Computed values

monoclinic AgPd3Mg [C2/c]
functional: r2SCAN
D(E_F): 0.32 per eV per atom

triclinic BaAuHF6 [P-1]
functional: r2SCAN
ΔE_hull: 11 meV/atom
cohesion energy: 3.82 eV/atom
volumetric mass density: 5.53 g/cc
formation enthalpy with spin-orbit coupling: -2.377 eV/atom

orthorhombic ZrGeSeTe3 [Cmc2_1]
functional: PET-OMat-S+D3(BJ) (machine-learned potential)
remark: without LO-TO splitting
highest-frequency Γ mode without LO–TO splitting: 244 cm⁻¹

Ti5Ru4Au [P4/mmm]
functional: r2SCAN
ω_p: 3.66 eV
root mean square (RMS) electron velocity on the Fermi surface: 4.08 ×10⁵ m/s
bulk resistivity × electron mean free path: 16.4 ×10⁻¹⁶ Ω m²
smallest intraband plasma frequency: 2.57 eV
largest principal plasma frequency: 4.10 eV
figure of merit ρλ along the optimal transport axis: 13.3 ×10⁻¹⁶ Ω m²

tetragonal Zr4HfC4 [I4/m]
functional: r2SCAN
ε_2 at 0.5 eV excluding the intraband (Drude) term: 32
ε_2 at 0.75 eV excluding the intraband (Drude) term: 22
ε_2 at 1 eV excluding the intraband (Drude) term: 15
ε_2 at 1.25 eV excluding the intraband (Drude) term: 18
ε_2 at 1.5 eV excluding the intraband (Drude) term: 17
ε_2 at 2 eV excluding the intraband (Drude) term: 14

tetragonal NbW [P4_2/mmc]
functional: r2SCAN
electrical resistivity at 300 K: 55 μΩ-cm

cubic ordered GaAs0.25P0.75(1 1 0) slab [P-43m], Ga2AsP-terminated, with Ga2P2 beneath, from the bulk band edges
functional: HSE06
E_vac − E_VBM: 5.6 eV

CrN(100)/KYS2(10-14) heterostructure
functional: r²SCAN+rVV10 with HSE06 band edges
valence band offset ΔE_v (positive if lower in KYS2): 0.995 eV
conduction band offset ΔE_c (positive if lower in KYS2): -0.639 eV

HfW3N2 [P4mm], neutral N vacancy (next to 4 Hf and 2 W), 24-atom cell
functional: HSE06
DOS within ~0.4 eV of E_F: 0.299 states/eV per atom

Sc4SnBiN [Cmcm], 119Sn Mössbauer spectrum
functional: r2SCAN
isomer shift at Sn nuclei (CaSnO3 or SnO2 standard): 1.74 mm/s
Sn quadrupole splitting: 0.22 mm/s
EFG V_zz (Sn): -2.70 ×10²¹ V/m²
quadrupole asymmetry parameter for tin: 0.07

body-centered cubic molybdenum, (111) in-plane biaxial strain of +1.6%
functional: PBEsol+DMFT
largest lasting magnetic moment of any d shell in the paramagnetic regime: 0.082 Bohr magnetons
instantaneous d-shell moment (maximum over sites): 1.754 Bohr magnetons
effective mass enhancement: 1.103

monoclinic Zn4Mn [C2/m]
functional: r2SCAN
atomic volume: 14 Å³/atom

monoclinic InAgTeSe [Cc], 300 K
functional: r²SCAN+rVV10
phonon thermal conductivity in the a direction inside one 100 nm grain: 0.67 W/(m·K)
grain-interior phonon thermal conductivity parallel to b at 100 nm grain size: 0.63 W/(m·K)
c-axis lattice thermal conductivity of a single 100 nm grain: 0.74 W/(m·K)

monoclinic SnPtCa2O6 [P2_1/c], O_i, in the growth regime where the defect forms most readily
functional: r²SCAN with HSE06 band edges
remark: further charges may be stable
defect formation energy with E_F halfway between the VBM and CBM: 2.96 eV

platinum containing dissolved ruthenium at 550 kelvin
functional: r2SCAN
Gibbs energy of GB segregation: 0.069 eV
ΔE_seg (deepest site): -0.165 eV
volume change per solute atom: -1.81 Å3

Ba2Au4Ga3Sn [P-4m2]
functional: r2SCAN
volumetric mass density: 9.75 g/cc

monoclinic Ce2Tl3RbSe6 [C2/m]
functional: r²SCAN+rVV10
EFG V_zz (Rb): 5.03 ×10²¹ V/m²
quadrupole asymmetry parameter for rubidium: 0.98
magnitude of C_Q(Rb): 16.2 MHz
highest nuclear quadrupole resonance frequency of rubidium: 9.35 MHz

monoclinic gallium antimonate [P2_1/c], 600 K
functional: r2SCAN
cubic force at classical thermal amplitudes (% of harmonic): 17
percent of heat-carrying phonon scattering due to four-phonon processes: 9
off-diagonal contribution to lattice thermal conductivity in percent: 7

TiCu2Al [Fm-3m], Re substituting for Ti, 1 in 8
functional: HSE06
energy of substitution: 2.9 eV

cubic SnMnCs2Br6 [Fm-3m]
functional: r²SCAN+U+rVV10
highest spin moment in any atom-centred sphere: 4.52 Bohr magnetons

sphalerite zinc selenide, Vac_Se-Vac_Se complex
functional: HSE06
metastable E(4+/3+) - E_VBM: 0.70 eV
metastable E_CBM - E(4+/3+): 1.72 eV
metastable E(3+/2+) - E_VBM: 0.18 eV
metastable E_CBM - E(3+/2+): 2.23 eV
metastable E(2+/+) - E_VBM: 1.77 eV
metastable E_CBM - E(2+/+): 0.64 eV

NiInGe [F-43m]
functional: r2SCAN
σ_abs/V for a small spherical nanoparticle in water at λ = 400–700 nm: 12 μm²/μm³
σ_abs/V for a small spherical nanoparticle in water at λ = 700–1350 nm: 7.3 μm²/μm³

orthorhombic MoTi2C3(0 0 1) slab [Pnma], terminated by a half-occupied layer of Ti2C2, with Mo beneath
functional: r2SCAN
mean of the two principal surface stresses (tension positive): 1.3 N/m

monoclinic GaIn2Cu3Se6 [C2], N_Se, on the 4c site with fractional coordinates (0.23, 0.13, -0.0)
functional: HSE06
E(0/−) - E_VBM: 0.04 eV
E_CBM - E(0/−): 0.91 eV

HfZrPt16 [C2/m]
functional: PBEsol
atomic volume: 15 Å³/atom

hexagonal In6Au3Sr2 [P-62m]
functional: r2SCAN
Au 5d electron count per atom (filled states): 9.6
Au 5d-band center vs. E_F (occupied states): -4.81 eV
In 5s electron count per atom (filled states): 1.3
In 5s-band center vs. E_F (occupied states): -5.42 eV
In 5p electron count per atom (filled states): 2.3
In 5p-band center vs. E_F (occupied states): -2.88 eV

hexagonal Ru7Mo [P-6m2], 300 K
functional: r2SCAN
remark: metallic, and in good metals electrons carry most of the heat; the lattice part leaves out scattering by electrons, so may be too high
electronic thermal conductivity κ_e at 300 K estimated using the Wiedemann-Franz law: 56 W/(m·K)
phonon thermal conductivity (κ_ph): 28 W/(m·K)
lattice thermal conductivity without isotope scattering: 43 W/(m·K)
lattice thermal conductivity at a grain size of 100 nm: 19 W/(m·K)
thermal diffusivity of the lattice: 9.9 mm²/s
constant-volume volumetric heat capacity ρc_v: 2.81 MJ/(m³ K)
anharmonic linewidth/frequency (heat-capacity-weighted, %): 0.20

cubic MoNp3K4O12 [Im-3m]
functional: r2SCAN
calculated E_gap with SO coupling: 0.67 eV

BaZrO3(100) with a Cs(100) overlayer
functional: r²SCAN+rVV10 with HSE06 band edges
remark: this method failed a lab check: a barrier's change between two metals on one substrate
E_c − E_F at the interface: 0.10 eV
E_F − E_v at the interface: 4.57 eV

triclinic C24H26N2O2Si2 [P-1]
functional: r²SCAN+rVV10
electron density-of-states effective mass: 6.6 m_e
N_C (300 K): 4.2e+20 per cm³
energy distance from the lowest conduction band to the next: 0.89 eV
effective mass (holes): 3.2 m_e
effective hole mass for density of states calculations: 3.1 m_e
effective density of states at the valence band edge at 300 K: 1.4e+20 per cm³

orthorhombic CdMg2SeS2 [Cmc2_1]
functional: r²SCAN+rVV10 and r²SCAN
largest squared electromechanical coupling factor for thickness-shear vibration: 7.0 %
largest thin-film piezoelectric coefficient e_31,f: 0.48 C/m2
(e_31,f²/ε)_max: 3.2 GPa

hexagonal IrRuNb [P6_3/mmc]
functional: vdW-DF-cx
DOS within ~0.2 eV of E_F: 0.630 states/eV per atom